Computed values

We ran r2SCAN on MnIr3Ga2 (space group Cmmm, no. 65) and found that its number of electrons in occupied 3d states per Mn atom is 5.5, its DOS-weighted average of E − E_F over occupied Mn 3d states is -3.10 eV, its number of electrons in occupied 5d states per Ir atom is 8.1, its DOS-weighted average of E − E_F over occupied Ir 5d states is -3.40 eV, its number of electrons in occupied 4s states per Ga atom is 1.0 and its DOS-weighted average of E − E_F over occupied Ga 4s states is -8.46 eV. We ran r2SCAN on Sc4RuPt3 (space group I4/mmm) and found that its number of electrons in occupied 3d states per Sc atom is 1.8, its DOS-weighted average of E − E_F over occupied Sc 3d states is -2.92 eV, its number of electrons in occupied 4d states per Ru atom is 7.6, its DOS-weighted average of E − E_F over occupied Ru 4d states is -2.20 eV, its number of electrons in occupied 5d states per Pt atom is 9.0 and its DOS-weighted average of E − E_F over occupied Pt 5d states is -3.97 eV. When Sn2O(SO4) (space group P-421c, no. 114) is calculated with r2SCAN, the number of electrons in occupied 2p states per O atom is 4.9 and the occupied O 2p band center relative to the valence band maximum is -3.83 eV. We ran r2SCAN on Hf2Pd5Pt (space group Pbam, no. 55) and found that its number of electrons in occupied 5d states per Hf atom is 2.7, its DOS-weighted average of E − E_F over occupied Hf 5d states is -4.40 eV, its number of electrons in occupied 4d states per Pd atom is 9.2, its DOS-weighted average of E − E_F over occupied Pd 4d states is -4.29 eV, its number of electrons in occupied 5d states per Pt atom is 9.0 and its DOS-weighted average of E − E_F over occupied Pt 5d states is -4.56 eV. We ran r2SCAN on Ti6IrIn (space group Pm-3, no. 200) and found that its number of electrons in occupied 3d states per Ti atom is 2.9, its DOS-weighted average of E − E_F over occupied Ti 3d states is -1.24 eV, its number of electrons in occupied 5d states per Ir atom is 7.9, its DOS-weighted average of E − E_F over occupied Ir 5d states is -3.01 eV, its number of electrons in occupied 5s states per In atom is 1.2 and its DOS-weighted average of E − E_F over occupied In 5s states is -6.52 eV. We ran r²SCAN+rVV10 on C6H9N5O4 (space group P-1, no. 2) and found that its number of electrons in occupied 2p states per C atom is 2.1, its occupied C 2p band center relative to the valence band maximum is -5.87 eV, its number of electrons in occupied 1s states per H atom is 0.6, its occupied H 1s band center relative to the valence band maximum is -6.79 eV, its number of electrons in occupied 2p states per O atom is 4.7 and its occupied O 2p band center relative to the valence band maximum is -3.39 eV. We ran r2SCAN on La3Mg4Ga4 (space group Immm, no. 71) and found that its number of electrons in occupied 5d states per La atom is 2.3, its DOS-weighted average of E − E_F over occupied La 5d states is -1.57 eV, its number of electrons in occupied 4f states per La atom is 0.1, its DOS-weighted average of E − E_F over occupied La 4f states is -0.99 eV, its number of electrons in occupied 4s states per Ga atom is 1.3 and its DOS-weighted average of E − E_F over occupied Ga 4s states is -5.98 eV. We ran r²SCAN+rVV10 on Cs2SrCaAs2 (space group P-4m2, no. 115) and found that its number of electrons in occupied 5p states per Cs atom is 6.0, its occupied Cs 5p band center relative to the valence band maximum is -9.34 eV, its number of electrons in occupied 4s states per As atom is 1.8, its occupied As 4s band center relative to the valence band maximum is -8.58 eV, its number of electrons in occupied 4p states per As atom is 4.9 and its occupied As 4p band center relative to the valence band maximum is -0.55 eV. We ran r2SCAN on NbSb2 (space group I4/mcm, no. 140) and found that its number of electrons in occupied 4d states per Nb atom is 4.5, its DOS-weighted average of E − E_F over occupied Nb 4d states is -2.69 eV, its number of electrons in occupied 5s states per Sb atom is 1.6, its DOS-weighted average of E − E_F over occupied Sb 5s states is -9.93 eV, its number of electrons in occupied 5p states per Sb atom is 3.3 and its DOS-weighted average of E − E_F over occupied Sb 5p states is -3.66 eV. We ran r2SCAN on Fe (space group Fd-3m, no. 227) and found that its number of electrons in occupied 3d states per Fe atom is 6.8 and its DOS-weighted average of E − E_F over occupied Fe 3d states is -2.59 eV. We ran r2SCAN on GdCmZr2O7 (space group Imma, no. 74) and found that its number of electrons in occupied 5d states per Gd atom is 1.1, its occupied Gd 5d band center relative to the valence band maximum is -3.27 eV, its number of electrons in occupied 4f states per Gd atom is 7.1, its occupied Gd 4f band center relative to the valence band maximum is -3.35 eV, its Cm 6d PDOS per atom integrated over occupied states is 1.1 and its ε_6d − E_VBM (Cm, occupied states) is -3.33 eV. We ran r2SCAN on CaAg3Zn2 (space group Cmcm, no. 63) and found that its number of electrons in occupied 4d states per Ag atom is 9.9, its DOS-weighted average of E − E_F over occupied Ag 4d states is -5.15 eV, its number of electrons in occupied 3d states per Zn atom is 10 and its DOS-weighted average of E − E_F over occupied Zn 3d states is -7.59 eV. We ran r²SCAN+rVV10 on C7H7N3O6 (space group P-1) and found that its number of electrons in occupied 2p states per N atom is 3.1 and its occupied N 2p band center relative to the valence band maximum is -6.41 eV. When Hf3Co2Zn (space group P4/mmm) is calculated with r2SCAN, the number of electrons in occupied 5d states per Hf atom is 3.3, the DOS-weighted average of E − E_F over occupied Hf 5d states is -2.31 eV, the number of electrons in occupied 3d states per Co atom is 7.7, the DOS-weighted average of E − E_F over occupied Co 3d states is -2.50 eV, the number of electrons in occupied 3d states per Zn atom is 9.9 and the DOS-weighted average of E − E_F over occupied Zn 3d states is -7.31 eV. When Hf2Co3Ru (space group P63/mmc, no. 194) is calculated with r2SCAN, the number of electrons in occupied 5d states per Hf atom is 3.1, the DOS-weighted average of E − E_F over occupied Hf 5d states is -2.79 eV, the number of electrons in occupied 3d states per Co atom is 7.8, the DOS-weighted average of E − E_F over occupied Co 3d states is -2.57 eV, the number of electrons in occupied 4d states per Ru atom is 7.4 and the DOS-weighted average of E − E_F over occupied Ru 4d states is -2.87 eV. We ran r2SCAN on Ni2Pd9Zn (space group P4/mmm, no. 123) and found that its number of electrons in occupied 3d states per Ni atom is 8.7, its DOS-weighted average of E − E_F over occupied Ni 3d states is -1.92 eV, its number of electrons in occupied 4d states per Pd atom is 9.3, its DOS-weighted average of E − E_F over occupied Pd 4d states is -2.80 eV, its number of electrons in occupied 3d states per Zn atom is 10 and its DOS-weighted average of E − E_F over occupied Zn 3d states is -7.02 eV. When La2IrGa2 (space group C2/m, no. 12) is calculated with r2SCAN, the number of electrons in occupied 4s states per Ga atom is 1.2, the DOS-weighted average of E − E_F over occupied Ga 4s states is -6.31 eV, the number of electrons in occupied 4p states per Ga atom is 2.1 and the DOS-weighted average of E − E_F over occupied Ga 4p states is -2.06 eV. When Zr2Ti2GaC3 (space group P63/mmc) is calculated with r2SCAN, the number of electrons in occupied 4d states per Zr atom is 2.8, the number of electrons in occupied 3d states per Ti atom is 2.7, the DOS-weighted average of E − E_F over occupied Ti 3d states is -2.30 eV, the number of electrons in occupied 4s states per Ga atom is 1.3, the DOS-weighted average of E − E_F over occupied Ga 4s states is -5.73 eV and the number of electrons in occupied 4p states per Ga atom is 2.3. When GeN2I2 (space group C2/m, no. 12) is calculated with r²SCAN+rVV10, the number of electrons in occupied 5p states per I atom is 5.1 and the occupied I 5p band center relative to the valence band maximum is -1.97 eV. We ran r2SCAN on La2Rh3Ir (space group R-3m, no. 166) and found that its number of electrons in occupied 5d states per La atom is 2.2, its DOS-weighted average of E − E_F over occupied La 5d states is -2.73 eV, its number of electrons in occupied 4f states per La atom is 0.3, its DOS-weighted average of E − E_F over occupied La 4f states is -1.85 eV, its number of electrons in occupied 4d states per Rh atom is 8.2 and its DOS-weighted average of E − E_F over occupied Rh 4d states is -2.36 eV. We ran r2SCAN on Sc2NbPd9 (space group P4/mmm, no. 123) and found that its number of electrons in occupied 3d states per Sc atom is 1.7, its DOS-weighted average of E − E_F over occupied Sc 3d states is -2.67 eV, its number of electrons in occupied 4d states per Nb atom is 4.0, its DOS-weighted average of E − E_F over occupied Nb 4d states is -3.31 eV, its number of electrons in occupied 4d states per Pd atom is 9.3 and its DOS-weighted average of E − E_F over occupied Pd 4d states is -3.09 eV. We ran r2SCAN on Fr4KLiGa2F12 (space group R-3m, no. 166) and found that its number of electrons in occupied 3p states per K atom is 6.0, its occupied K 3p band center relative to the valence band maximum is -9.51 eV, its number of electrons in occupied 4s states per Ga atom is 0.4, its occupied Ga 4s band center relative to the valence band maximum is -4.34 eV, its number of electrons in occupied 4p states per Ga atom is 0.6 and its occupied Ga 4p band center relative to the valence band maximum is -2.58 eV. When C4H20B20Te4 (space group P-1) is calculated with r²SCAN+rVV10, the number of electrons in occupied 5s states per Te atom is 1.8, the occupied Te 5s band center relative to the valence band maximum is -10.24 eV, the number of electrons in occupied 5p states per Te atom is 3.8 and the occupied Te 5p band center relative to the valence band maximum is -1.98 eV. We ran r2SCAN on aravaipaite (Pb3AlF9·H2O) (space group P-1, no. 2) and found that its number of electrons in occupied 6s states per Pb atom is 1.9, its occupied Pb 6s band center relative to the valence band maximum is -4.30 eV, its number of electrons in occupied 6p states per Pb atom is 0.7, its occupied Pb 6p band center relative to the valence band maximum is -3.35 eV, its number of electrons in occupied 3p states per Al atom is 0.5 and its occupied Al 3p band center relative to the valence band maximum is -4.15 eV. When Ba3Au8Ga3 (space group C2/m, no. 12) is calculated with r2SCAN, the number of electrons in occupied 4p states per Ga atom is 2.5 and the DOS-weighted average of E − E_F over occupied Ga 4p states is -3.22 eV. We ran r2SCAN on NiSiTe (space group Pca21) and found that its number of electrons in occupied 5p states per Te atom is 4.2 and its DOS-weighted average of E − E_F over occupied Te 5p states is -3.64 eV. When C7H6CuMo2N4O7 (space group P-1, no. 2) is calculated with r²SCAN+rVV10, the number of electrons in occupied 3d states per Cu atom is 9.2, the occupied Cu 3d band center relative to the valence band maximum is -2.11 eV, the number of electrons in occupied 4d states per Mo atom is 3.4, the occupied Mo 4d band center relative to the valence band maximum is -4.26 eV, the number of electrons in occupied 2p states per C atom is 2.5 and the occupied C 2p band center relative to the valence band maximum is -5.36 eV. We ran r²SCAN+U on Ca2CrO3(PO4) (space group Cm, no. 8) and found that its number of electrons in occupied 3d states per Cr atom is 3.9, its occupied Cr 3d band center relative to the valence band maximum is -4.82 eV, its number of electrons in occupied 3p states per P atom is 1.0, its occupied P 3p band center relative to the valence band maximum is -6.20 eV, its number of electrons in occupied 2p states per O atom is 5.0 and its occupied O 2p band center relative to the valence band maximum is -3.87 eV. We ran r2SCAN on Ti3Pd5 (space group Ibam, no. 72) and found that its number of electrons in occupied 3d states per Ti atom is 2.7, its DOS-weighted average of E − E_F over occupied Ti 3d states is -2.25 eV, its number of electrons in occupied 4d states per Pd atom is 9.2 and its DOS-weighted average of E − E_F over occupied Pd 4d states is -3.70 eV. When MgIn2(BO3)2 (space group P-1) is calculated with r2SCAN, the number of electrons in occupied 5s states per In atom is 0.9, the occupied In 5s band center relative to the valence band maximum is -4.41 eV, the number of electrons in occupied 5p states per In atom is 1.0, the occupied In 5p band center relative to the valence band maximum is -3.49 eV, the number of electrons in occupied 2p states per B atom is 1.0 and the occupied B 2p band center relative to the valence band maximum is -5.52 eV. We ran r²SCAN+rVV10 on C3H6N10O2 (space group Pc, no. 7) and found that its number of electrons in occupied 2p states per N atom is 3.3 and its occupied N 2p band center relative to the valence band maximum is -4.82 eV. When IrInGe (space group P4/nmm, no. 129) is calculated with r2SCAN, the number of electrons in occupied 5d states per Ir atom is 8.1, the DOS-weighted average of E − E_F over occupied Ir 5d states is -2.97 eV, the number of electrons in occupied 5s states per In atom is 1.1, the DOS-weighted average of E − E_F over occupied In 5s states is -6.22 eV, the number of electrons in occupied 5p states per In atom is 1.9 and the DOS-weighted average of E − E_F over occupied In 5p states is -3.91 eV.